Simulation summary

Formula & Symmetry & measured & Method & Result \\
\hline
Sn17CoSe35F & No. 8 & - & r2SCAN+rVV10 & crystallographic density D_x 5.78 g/cm3; decomposition energy ΔE_d (compound minus competing phases) 18 meV per atom; cohesive energy 3.43 eV atom⁻¹ \\
SiO2 & I41/amd & SiO2 (amorphous, fused quartz glass): density 2.2 g/cm³ (293 K) & DFT (PBEsol) & crystallographic density D_x 3.844 g/cm3; average distance from each atom to its closest neighbor 1.766 Å; length of lattice vector a 3.501 Å; unit cell dimension c 8.471 Å; shortest distance between silicon and a neighbouring atom 1.766 Å \\
Sc3AlB4O12 & No. 155 & - & DFT (PBE) & crystallographic density D_x 3.31 g/cm3; decomposition energy ΔE_d (compound minus competing phases) 113 meV per atom; cohesive energy 6.74 eV atom⁻¹ \\
Nb5Ga3 intermetallic & No. 140 & - & DFT (PBEsol) & crystallographic density D_x 8.50 g/cm3; density of states at the Fermi energy 0.59 per eV per atom \\
SnP3 & R-3m & density 4.1 g/cm³ (273 K) & r2SCAN meta-GGA & crystallographic density D_x 4.13 g/cm3; cohesive energy 3.38 eV atom⁻¹; density of states at the Fermi energy 0.21 per eV per atom \\
Cs2BIBr6 & C2/c & - & r2SCAN+rVV10 & crystallographic density D_x 4.19 g/cm3; decomposition energy ΔE_d (compound minus competing phases) 6 meV per atom; cohesive energy 2.94 eV atom⁻¹ \\
Cs2FeO3 & C2/c & - & r2SCAN+U & crystallographic density D_x 5.27 g/cm3; decomposition energy ΔE_d (compound minus competing phases) 53 meV per atom \\
Cl2O2F4 & No. 1 & - & r2SCAN+rVV10 & crystallographic density D_x 2.37 g/cm3; decomposition energy ΔE_d (compound minus competing phases) 15 meV per atom; cohesive energy 1.99 eV atom⁻¹ \\
PbNi(CN)4 & P2/c & - & r2SCAN+rVV10 & crystallographic density D_x 3.69 g/cm3; decomposition energy ΔE_d (compound minus competing phases) 317 meV per atom; cohesive energy 5.51 eV atom⁻¹ \\
K3LaAs2O8 & No. 4 & - & r2SCAN meta-GGA & crystallographic density D_x 3.98 g/cm3; decomposition energy ΔE_d (compound minus competing phases) -38 meV per atom; cohesive energy 4.73 eV atom⁻¹ \\
LiBSe2 & No. 122 & - & r2SCAN meta-GGA & crystallographic density D_x 4.10 g/cm3; decomposition energy ΔE_d (compound minus competing phases) -13 meV per atom; cohesive energy 3.87 eV atom⁻¹ \\
ZnCu2SiS4 & No. 31 & density 3.94 g/cm³ (orthorhombic wurtz-stannite, observed) & r2SCAN meta-GGA & crystallographic density D_x 4.04 g/cm3; decomposition energy ΔE_d (compound minus competing phases) -15 meV per atom; cohesive energy 3.90 eV atom⁻¹ \\
CsMn2V2O7Cl & Pma2 & - & r2SCAN+U & crystallographic density D_x 3.72 g/cm3; decomposition energy ΔE_d (compound minus competing phases) 3 meV per atom \\
rhombohedral Al4C3 & No. 166 & density 2.95 g/cm³ (D71) & r2SCAN+rVV10 & crystallographic density D_x 2.99 g/cm3; decomposition energy ΔE_d (compound minus competing phases) -225 meV per atom; cohesive energy 5.67 eV atom⁻¹ \\
Na2Pd3S4 (sodium palladium sulfide) & No. 71 & - & r2SCAN meta-GGA & crystallographic density D_x 4.90 g/cm3; decomposition energy ΔE_d (compound minus competing phases) -8 meV per atom; cohesive energy 3.69 eV atom⁻¹ \\
LuFe2P2 (lutetium iron phosphide) & No. 139 & - & DFT (PBE) & crystallographic density D_x 8.63 g/cm3; cohesive energy 5.18 eV atom⁻¹; density of states at the Fermi energy 0.48 per eV per atom \\